Computed values

rhombohedral Ga₂O₃(011̄2)/ZnO(101̄0) heterojunction by r2SCAN+rVV10 with HSE06 band edges → valence offset (film less substrate) -1.13 eV, conduction offset (film less substrate) 0.979 eV